DFT results

Calculations on GaNi₂Zr₂Sb (I4̄2d, No. 122) with r²SCAN + SOC (remark: The undoped crystal's own electrons and holes change the coefficient by 10 μV/K or more up to 10¹⁸ per cm³ at 600 K and up to 10²⁰ at 900 K, and the second set's often at heavier doping and lower temperature too. Those values, of which some even have their sign reversed, hang on the gap, and on giving electrons and holes the same relaxation time. HSE06 gives these bands a gap of 0.71 eV) yield a Seebeck coefficient S_a of the undoped material at 600 K of -253 uV/K, a Seebeck coefficient S_a of the undoped material at 900 K of -232 uV/K, an intrinsic Seebeck coefficient along the c axis at 600 K of -422 uV/K and an intrinsic Seebeck coefficient along the c axis at 900 K of -343 uV/K.
With HSE06 + SOC, we obtain for HgMgS₂ (P3m1, No. 156) a thermopower S (undoped, T = 900 K) of -659 uV/K.
Calculations on HfInCuS₄ (Imma, No. 74) with r²SCAN + SOC (remark: The undoped crystal's own electrons and holes change the coefficient by 10 μV/K or more up to 10¹⁸ per cm³ at 600 K and up to 10¹⁹ at 900 K, and the second set's often at heavier doping and lower temperature too. Those values, of which some even have their sign reversed, hang on the gap, and on giving electrons and holes the same relaxation time. r2SCAN usually makes a gap too narrow. HSE06 gives these bands a gap of 1.29 eV) yield a Seebeck coefficient S_a of the undoped material at 300 K of -238 uV/K, a Seebeck coefficient S_a of the undoped material at 600 K of -171 uV/K, a Seebeck coefficient S_a of the undoped material at 900 K of -155 uV/K, a Seebeck coefficient S_b of the undoped material at 300 K of -669 uV/K, a Seebeck coefficient S_b of the undoped material at 600 K of -297 uV/K and a Seebeck coefficient S_b of the undoped material at 900 K of -208 uV/K.
Calculations on stannite CdAg₂GeSe₄ with HSE06 + SOC yield a thermopower S (undoped, T = 600 K) of -514 uV/K and a thermopower S (undoped, T = 900 K) of -340 uV/K.
Calculations on stannite HgCu₂GeS₄ (I4̄2m, No. 121) with HSE06 + SOC yield a Seebeck coefficient S_a of the undoped material at 600 K of -595 uV/K, a Seebeck coefficient S_a of the undoped material at 900 K of -379 uV/K, an intrinsic Seebeck coefficient along the c axis at 600 K of -575 uV/K and an intrinsic Seebeck coefficient along the c axis at 900 K of -371 uV/K.
Calculations on AgGeSiP3 (Cm) with r²SCAN + SOC (remark: The undoped crystal's own electrons and holes change the coefficient by 10 μV/K or more up to 10²⁰ per cm³ at 300 K, up to 10²⁰ at 600 K and up to 10²⁰ at 900 K, and the second set's often at heavier doping and lower temperature too. Those values, of which some even have their sign reversed, hang on the overlap, and on giving electrons and holes the same relaxation time. r2SCAN can close a real gap. HSE06 gives these bands a gap of 0.31 eV) yield a thermopower S (undoped, T = 300 K) of -34 uV/K, a thermopower S (undoped, T = 600 K) of -51 uV/K and a thermopower S (undoped, T = 900 K) of -60 uV/K.
With r²SCAN + SOC, we obtain for α-FeP4 (P21/c) (remark: The undoped crystal's own electrons and holes change the coefficient by 10 μV/K or more up to 10¹⁸ per cm³ at 900 K, and the second set's often at heavier doping and lower temperature too. Those values hang on the gap, and on giving electrons and holes the same relaxation time. r2SCAN usually makes a gap too narrow) a 600 K undoped thermopower along the axis of third-highest σ of -503 uV/K and a 900 K undoped thermopower along the axis of third-highest σ of -421 uV/K.
Calculations on Sn₂SrAs₂ (R3̄m, No. 166) with r²SCAN + SOC (remark: The undoped crystal's own electrons and holes change the coefficient by 10 μV/K or more up to 10¹⁹ per cm³ at 300 K, up to 10²⁰ at 600 K and up to 10²⁰ at 900 K, and the second set's often at heavier doping and lower temperature too. Those values, of which some even have their sign reversed, hang on the gap, and on giving electrons and holes the same relaxation time. r2SCAN usually makes a gap too narrow. HSE06 gives these bands a gap of 0.03 eV) yield a Seebeck coefficient S_a of the undoped material at 300 K of -148 uV/K, a Seebeck coefficient S_a of the undoped material at 600 K of -115 uV/K, a Seebeck coefficient S_a of the undoped material at 900 K of -91 uV/K, an intrinsic Seebeck coefficient along the c axis at 300 K of 76 uV/K, an intrinsic Seebeck coefficient along the c axis at 600 K of 31 uV/K and an intrinsic Seebeck coefficient along the c axis at 900 K of 21 uV/K.
Calculations on kesterite-type ZnCu₂GeTe₄ with HSE06 + SOC yield a thermopower S (undoped, T = 300 K) of -110 uV/K, a thermopower S (undoped, T = 600 K) of -56 uV/K and a thermopower S (undoped, T = 900 K) of -26 uV/K.
With r²SCAN + SOC, we obtain for KC₆O₃NH₂Cl₂ (P1̄, No. 2) a thermopower S (undoped, T = 900 K) of 772 uV/K.
Calculations on Y₂GeNbN₅ (Cmc2₁, No. 36) with HSE06 + SOC yield a thermopower S (undoped, T = 600 K) of -330 uV/K and a thermopower S (undoped, T = 900 K) of -275 uV/K.
Calculations on Al2SiSe (I-42d) with HSE06 + SOC yield a Seebeck coefficient S_a of the undoped material at 900 K of -302 uV/K and an intrinsic Seebeck coefficient along the c axis at 900 K of -259 uV/K.
Calculations on SnAg₂SeS₂ (Cmc2₁, No. 36) with r²SCAN + SOC (remark: The undoped crystal's own electrons and holes change the coefficient by 10 μV/K or more up to 10¹⁹ per cm³ at 600 K and up to 10²⁰ at 900 K, and the second set's often at heavier doping and lower temperature too. Those values, of which some even have their sign reversed, hang on the gap, and on giving electrons and holes the same relaxation time. r2SCAN usually makes a gap too narrow. HSE06 gives these bands a gap of 1.04 eV) yield a thermopower S (undoped, T = 300 K) of -602 uV/K, a thermopower S (undoped, T = 600 K) of -284 uV/K and a thermopower S (undoped, T = 900 K) of -186 uV/K.
Calculations on MgP2 (Cmce) with r²SCAN + SOC (remark: The undoped crystal's own electrons and holes change the coefficient by 10 μV/K or more up to 10¹⁸ per cm³ at 900 K, and the second set's often at heavier doping and lower temperature too. Those values hang on the gap, and on giving electrons and holes the same relaxation time. r2SCAN usually makes a gap too narrow. HSE06 gives these bands a gap of 1.30 eV) yield a thermopower S (undoped, T = 600 K) of -421 uV/K and a thermopower S (undoped, T = 900 K) of -300 uV/K.
Calculations on BaSn2O3 (C2/c) with HSE06 + SOC yield an intrinsic thermopower along the most conductive direction at 900 K of 711 uV/K, an intrinsic Seebeck coefficient along the second most conductive axis at 900 K of -730 uV/K and a 900 K undoped thermopower along the axis of third-highest σ of -303 uV/K.
Calculations on SnCdAg₂Se₃S (Cm, No. 8) with r²SCAN + SOC (remark: The undoped crystal's own electrons and holes change the coefficient by 10 μV/K or more up to 10¹⁹ per cm³ at 600 K and up to 10²⁰ at 900 K, and the second set's often at heavier doping and lower temperature too. Those values, of which some even have their sign reversed, hang on the gap, and on giving electrons and holes the same relaxation time. r2SCAN usually makes a gap too narrow. HSE06 gives these bands a gap of 0.81 eV) yield a 300 K undoped thermopower along the axis of third-highest σ of -349 uV/K, a 600 K undoped thermopower along the axis of third-highest σ of -181 uV/K and a 900 K undoped thermopower along the axis of third-highest σ of -134 uV/K.
With HSE06 hybrid DFT, we obtain for HoD3-type thulium trihydride a Seebeck coefficient S_a of the undoped material at 300 K of 11 uV/K, a Seebeck coefficient S_a of the undoped material at 600 K of 8 uV/K, a Seebeck coefficient S_a of the undoped material at 900 K of 8 uV/K, an intrinsic Seebeck coefficient along the c axis at 300 K of 55 uV/K, an intrinsic Seebeck coefficient along the c axis at 600 K of 43 uV/K and an intrinsic Seebeck coefficient along the c axis at 900 K of 37 uV/K.
Calculations on Ba₄P₂O (Cmce, No. 64) with r²SCAN + SOC (remark: The undoped crystal's own electrons and holes change the coefficient by 10 μV/K or more up to 10¹⁸ per cm³ at 900 K, and the second set's often at heavier doping and lower temperature too. Those values hang on the gap, and on giving electrons and holes the same relaxation time. r2SCAN usually makes a gap too narrow. HSE06 gives these bands a gap of 1.58 eV) yield a thermopower S (undoped, T = 900 K) of -426 uV/K.
With HSE06 + SOC, we obtain for CdKSb (P4/nmm, No. 129) a Seebeck coefficient S_a of the undoped material at 300 K of -94 uV/K, a Seebeck coefficient S_a of the undoped material at 600 K of -83 uV/K and a Seebeck coefficient S_a of the undoped material at 900 K of -70 uV/K.
Calculations on BiAlPd₂Zr₂ (I4̄2d, No. 122) with r²SCAN + SOC (remark: The undoped crystal's own electrons and holes change the coefficient by 10 μV/K or more up to 10¹⁹ per cm³ at 600 K and up to 10²⁰ at 900 K, and the second set's often at heavier doping and lower temperature too. Those values, of which some even have their sign reversed, hang on the gap, and on giving electrons and holes the same relaxation time. HSE06 gives these bands a gap of 0.68 eV) yield a Seebeck coefficient S_a of the undoped material at 300 K of -472 uV/K, a Seebeck coefficient S_a of the undoped material at 600 K of -239 uV/K, a Seebeck coefficient S_a of the undoped material at 900 K of -195 uV/K, an intrinsic Seebeck coefficient along the c axis at 300 K of -280 uV/K, an intrinsic Seebeck coefficient along the c axis at 600 K of -290 uV/K and an intrinsic Seebeck coefficient along the c axis at 900 K of -240 uV/K.
With r²SCAN + SOC, we obtain for YAsSe (Pnma, No. 62) (remark: The undoped crystal's own electrons and holes change the coefficient by 10 μV/K or more up to 10¹⁹ per cm³ at 300 K, up to 10²⁰ at 600 K and up to 10²⁰ at 900 K, and the second set's often at heavier doping and lower temperature too. Those values, of which some even have their sign reversed, hang on the gap, and on giving electrons and holes the same relaxation time. r2SCAN usually makes a gap too narrow) a Seebeck coefficient S_a of the undoped material at 300 K of 85 uV/K, a Seebeck coefficient S_a of the undoped material at 600 K of 185 uV/K, a Seebeck coefficient S_a of the undoped material at 900 K of 262 uV/K, a Seebeck coefficient S_b of the undoped material at 300 K of -149 uV/K, a Seebeck coefficient S_b of the undoped material at 600 K of -141 uV/K and a Seebeck coefficient S_b of the undoped material at 900 K of -148 uV/K.
With r²SCAN + SOC, we obtain for SnHg₂SiAs₄ (I4̄, No. 82) (remark: The undoped crystal's own electrons and holes change the coefficient by 10 μV/K or more up to 10¹⁹ per cm³ at 300 K, up to 10²⁰ at 600 K and up to 10²⁰ at 900 K, and the second set's often at heavier doping and lower temperature too. Those values, of which some even have their sign reversed, hang on the gap, and on giving electrons and holes the same relaxation time. r2SCAN usually makes a gap too narrow) a Seebeck coefficient S_a of the undoped material at 300 K of -56 uV/K, a Seebeck coefficient S_a of the undoped material at 600 K of -47 uV/K, a Seebeck coefficient S_a of the undoped material at 900 K of -43 uV/K, an intrinsic Seebeck coefficient along the c axis at 300 K of -58 uV/K, an intrinsic Seebeck coefficient along the c axis at 600 K of -37 uV/K and an intrinsic Seebeck coefficient along the c axis at 900 K of -27 uV/K.
Calculations on GaReSi (P4/nmm, No. 129) with r²SCAN + SOC (remark: The undoped crystal's own electrons and holes change the coefficient by 10 μV/K or more up to 10¹⁸ per cm³ at 300 K, up to 10¹⁹ at 600 K and up to 10²⁰ at 900 K, and the second set's often at heavier doping and lower temperature too. Those values hang on the gap, and on giving electrons and holes the same relaxation time. HSE06 gives these bands a gap of 0.63 eV) yield a thermopower S (undoped, T = 300 K) of 131 uV/K and a thermopower S (undoped, T = 600 K) of 31 uV/K.
With r²SCAN + SOC, we obtain for tin thiohypodiphosphate (R3̄, No. 148) a thermopower S (undoped, T = 900 K) of -48 uV/K.